Computed values

We ran MACE-MPA-0 (machine-learned potential) on orthorhombic BaO3 (space group Aea2) (7.5 GPa) (remark: doubtful: it relaxed to a cell whose proportions differ from the given one's by over 8%) and found that its softest optical mode frequency at q = 0 (negative if unstable) is 26.41 1/cm.

We ran r2SCAN with spin–orbit coupling on trigonal CaVAsO6 (space group P-31c) and found that its spin splitting of the valence band is 0.00 meV, its α (VB spin splitting) is 0.00 eV Å, its conduction-electron spin splitting is 0.00 meV and its spin-splitting coefficient α_CB is 0.00 eV Å.

We ran r2SCAN meta-GGA on monoclinic Cu3PSe3S (space group Cm) and found that its formation enthalpy is -0.24 eV atom⁻¹.

When monoclinic MnAu4 (space group C2/m) is calculated with GGA-PBEsol (remark: not the ground state), the computed E_g is 0.00 eV.

When tetragonal PrAlSi (space group I4_1md) is calculated with rev-vdW-DF2, the density ρ is 4.97 g cm⁻³, the decomposition energy ΔE_d (compound minus competing phases) is -62 meV atom⁻¹ and the D(E_F) is 0.06 per eV per atom.

We ran r2SCAN meta-GGA on NiZnBi (space group P21/m) and found that its Zn quadrupolar coupling constant C_Q (absolute value) is 30.0 MHz, its frequency of the uppermost Zn NQR line is 9.00 MHz, its Bi-site V_zz is -22.9 ×10²¹ V/m², its EFG asymmetry parameter η at the Bi site is 0.86, its Bi quadrupolar coupling constant C_Q (absolute value) is 233 MHz and its frequency of the uppermost Bi NQR line is 36.5 MHz.

When hexagonal Hf10Ga3Sb3 (space group P-62m) is calculated with r2SCAN meta-GGA, the Fermi-level density of states g(E_F) in the presence of SOC is 0.45 per eV per atom.

When trigonal K3Ag2PdF9 (space group P-3m1) is calculated with r2SCAN meta-GGA, the average volume per atom is 16.1 Å^3/atom.

When tetragonal CaTi2Ga4 (space group I4/mmm) is calculated with r2SCAN meta-GGA, the formation enthalpy is -0.49 eV atom⁻¹.

When the Ga_Pt defect in tetragonal Pt2Cu3 (space group P4_2/m) (1 of 12 replaced) is calculated with r2SCAN meta-GGA, the substitutional energy is -0.86 eV.

When tetragonal Hf8Rh3Ag (space group P4/mmm) is calculated with r2SCAN meta-GGA, the interband contribution to ε_2 at 0.5 eV is 63, the interband contribution to ε_2 at 0.75 eV is 44, the interband contribution to ε_2 at 1 eV is 30, the interband contribution to ε_2 at 1.25 eV is 23, the interband contribution to ε_2 at 1.5 eV is 25 and the interband contribution to ε_2 at 2 eV is 20.

We ran r2SCAN meta-GGA on orthorhombic Mg3CdO4 (space group Pmn2_1) and found that its highest infrared-active longitudinal optical mode frequency is 679 1/cm.

We ran r2SCAN meta-GGA on the V_Hf^{0} defect in monoclinic HfO2 (under hafnium-rich conditions) and found that its variation of the total magnetic moment is 0.0 Bohr magnetons.

We ran r2SCAN meta-GGA on hexagonal ZrPd2Ga (space group P6_3/mmc) and found that its formation enthalpy is -0.79 eV atom⁻¹.

We ran r2SCAN meta-GGA on orthorhombic Ba3Pd4Al4 (space group Immm) and found that its NN Pd–Al separation is 2.70 Å and its NN Ba–Pd separation is 3.02 Å.

We ran HSE06 hybrid DFT on La vacancy in orthorhombic LaGaO3 (space group Pnma) and found that its transition level ε(3−/1+) measured from the VBM is 1.26 eV and its transition level ε(3−/1+) measured down from the CBM is 4.15 eV.

When monoclinic Pd8Ga2Sn (space group C2/m) is calculated with r2SCAN meta-GGA, the average volume per atom is 15.3 Å^3/atom.

We ran r2SCAN+rVV10 on Pm-3m Ni3Si(100) on Fm-3m NdTe(100) and found that its work of separation (WoS) is 2.62 J/m2, its shortest interatomic distance across the interface is 2.53 Å and its contact potential across the interface is 1.90 eV.

When tetragonal Li2SrP2 (space group I4/mmm) is calculated with r2SCAN meta-GGA, the bulk modulus K is 51 GPa.

When the (100) surface of SrMnIrP2 (space group I-4m2) (7.9 Å film) is calculated with mBEEF (remark: doubtful: it includes the strain energy of another functional's geometry), the surface energy σ is 0.84 J/m2.

We ran r2SCAN+rVV10 on Ia-3 Pr2O3(100) on R-3 La4Ti3O12(10-14) and found that its work of separation (WoS) is 1.95 J/m2, its shortest interatomic distance across the interface is 1.79 Å and its potential step due to the interface dipole is -0.79 eV.

We ran r2SCAN meta-GGA on orthorhombic In4P3Sb (space group Amm2) ((100) biaxial strain, ε = +1.5%) and found that its unit-cell parameter a is 4.247 Å, its lattice constant b is 8.724 Å, its cell parameter along the c axis is 12.33 Å, its density ρ is 4.899 g cm⁻³, its mean nearest-neighbour (NN) spacing is 2.611 Å and its min. In–1NN distance is 2.569 Å.

We ran r2SCAN meta-GGA on CuIn2 (space group Fm-3m) and found that its EPC constant λ is 0.32, its relative contribution of the three lowest phonon branches to λ is 38 %, its superconducting critical temperature T_c is 0.00 K, its superconducting critical temperature T_c (anisotropic calculation) is 0.00 K, its Sommerfeld constant γ including the electron-phonon factor (1 + λ) is 3.0 mJ/(K² mol of formula units) and its sum of the spin-up and spin-down DOS at the Fermi energy is 0.32 per eV per atom.

When Sr2YScNi4Zn2 (space group C222) is calculated with GGA-PBEsol, the Θ_D (elastic) is 265.2 K.